Computed values

Within r2SCAN, Zn2Rh2Sr (No. 139) is found to have a maximum ρλ over the transport axes of 19.9 ×10⁻¹⁶ Ω m². Electron carriers in BeNaAs (No. 194) was studied in r2SCAN with spin–orbit coupling, where its Seebeck coefficient at 600 K and a carrier concentration of 1e+18 cm⁻³ equals -701 μV/K, its Seebeck coefficient at 600 K and a carrier concentration of 1e+19 cm⁻³ equals -503 μV/K, its Seebeck coefficient at 600 K and a carrier concentration of 1e+20 cm⁻³ equals -308 μV/K and its Seebeck coefficient at 600 K and a carrier concentration of 1e+21 cm⁻³ equals -136 μV/K. Within r2SCAN+U, CuAgCaF6 (No. 2) is found to have a maximum integrated spin magnetization within an atomic sphere of 0.80 μ_B and an altermagnetic stabilisation energy, min E_other − min EAM of -11 meV per magnetic atom. AgCuZnAl (F-43m) was studied in PBEsol, where its lowest ω_opt(Γ) (< 0 if imaginary) equals 116.7 cm⁻¹. Within r2SCAN, Zr2NbZn (P4/mmm) is found to have an ε2^inter(3 eV) of 17 and an ε2^inter(5 eV) of 11. BaRhZn2Ga (P4/mmm) was studied in r2SCAN, where its computed bandgap equals 0.00 eV. Hf3PdAl3 (Cmcm) was studied in r2SCAN, where its mean net atomic charge of Hf from Bader analysis equals 1.12 e and its mean net atomic charge of Pd from Bader analysis equals -2.50 e. Within PET-OMat-S (machine-learned potential), SnPbBa2Se3S (No. 6) (+2% uniaxial strain parallel to [001]) is found to have a lowest ω_opt(Γ) (< 0 if imaginary) of 27.53 cm⁻¹. Within r2SCAN, Al4CuLa (No. 63) is found to have a N(EF) of 0.28 per eV per atom. Within r2SCAN, 3R-MoSe2 (R3m) (remark: signs depend on the cell's orientation) is found to have a second-order nonlinear coefficient d33 of -19.2 pm/V, a second-order nonlinear coefficient d31 of -3.52 pm/V and a second-order nonlinear coefficient d22 of 2.15 pm/V. Within r2SCAN+U, Cr2GaScO6 (No. 146) (T/K = 600) is found to have an a-axis lattice thermal conductivity of 7.6 W m-1 K-1, a lattice thermal conductivity along the b axis of 7.6 W m-1 K-1 and a κL along c of 7.2 W m-1 K-1. SrMoSiO5 (C2/c) was studied in r2SCAN+U, where its maximum phonon frequency equals 986 cm⁻¹, its ωLO,max at Γ equals 974 cm⁻¹, its average phonon wavenumber equals 408 cm⁻¹, its TD derived from the average phonon frequency equals 783 K, its width of the largest phonon bandgap equals 115 cm⁻¹ and its E_ZPE equals 75.9 meV atom⁻¹. Within r2SCAN, Er2Fe3Ga (R-3m) (remark: 4f moments left out) is found to have a magnetic moment per atom of 0.00 μB/atom. In2ZnTeS3 (No. 1) was studied in r2SCAN+rVV10 and r2SCAN, where its frequency of the strongest Raman-active phonon equals 163 cm⁻¹, its area fraction of the most intense Raman line in per cent equals 22, its Raman efficiency (strongest line) equals 1900 ×10⁻⁹ per cm per sr, its Raman efficiency (total) equals 8600 ×10⁻⁹ per cm per sr and its Tr(ε∞)/3 equals 6.42. CuYF5 (No. 15) was studied in r2SCAN+U, where its mean net atomic charge of Y from Bader analysis equals 2.42 e, its mean net atomic charge of Cu from Bader analysis equals 1.48 e and its mean net atomic charge of F from Bader analysis equals -0.78 e. Within r2SCAN, Ba2BN2Cl (No. 166) is found to have an in-plane (ab) electron effective mass of 0.45 mₑ and an effective electron mass in the c direction of 0.47 mₑ. Sn3MoNb12 (No. 47) was studied in r2SCAN, where its formation enthalpy equals -0.19 eV/atom. CoFeP4 (No. 10) was studied in r2SCAN, where its electric field gradient Vzz at Fe equals 6.62 ×10²¹ V/m², its electric field gradient asymmetry η at the iron nucleus equals 0.92, its electric field gradient Vzz at Co equals -7.85 ×10²¹ V/m², its electric field gradient asymmetry η at the cobalt nucleus equals 0.96, its Co NQCC (absolute value) equals 79.7 MHz and its highest Co NQR frequency equals 15.4 MHz. Sc2AuBiO6 (No. 74) was studied in r2SCAN+rVV10, where its density equals 7.50 g/cm³, its E_hull (compound itself excluded from the hull) equals 3 meV atom⁻¹ and its cohesive energy equals 5.55 eV/atom. Within SevenNet-0 (machine-learned potential), RbClF6 (No. 166) (remark: doubtful: it relaxed to a cell whose proportions differ from the given one's by over 8%; without LO-TO splitting) is found to have a highest phonon wavenumber at q = 0 (without LO–TO splitting) of 536 cm⁻¹. Within LDA+U, Sr2CuInO3S (P4/nmm) (+1.6% biaxial strain in the (001) plane) is found to have a V/N of 15.7 Å³ per atom. Within r2SCAN with spin–orbit coupling, PtCo4Ti (No. 216) is found to have a m_orb(Ti) for M ∥ a of -0.008 μ_B, a m_orb(Co) for M ∥ a of 0.046 μ_B and a m_orb(Pt) for M ∥ a of 0.108 μ_B. Within r2SCAN, ZnAgHf2 (No. 99) is found to have a Hf 5d electron count per atom (filled states) of 3.2, a mean energy of the filled hafnium 5d states measured from the Fermi level of -1.75 eV, an Ag 4d electron count per atom (filled states) of 9.8, a mean energy of the filled silver 4d states measured from the Fermi level of -5.25 eV, a Zn 3d electron count per atom (filled states) of 10 and a mean energy of the filled zinc 3d states measured from the Fermi level of -7.53 eV. Within HSE12s, Al5Mo (No. 150) is found to have a DOS within ~0.4 eV of EF of 0.193 states/eV per atom.